DFT results

We ran SOGGA on Mn4AlGa3Ge4 (I4mm) and found that its volume of the unit cell is 342.5 Å³ and its number of formula units Z is 2.
We ran r²SCAN on YNiPt₂ (P6₃/mmc) and found that its unit cell volume is 145.0 Å³ and its number of formula units Z is 2.
When SrMgPt₂Al (I4̄m2) is calculated with r²SCAN, the unit cell volume is 205.4 Å³ and the number of atoms in the cell is 10.
We ran r²SCAN on Ca₆GeO₈ (Fm3̄m) and found that its volume of the unit cell (Z = 4) is 830.4 Å³.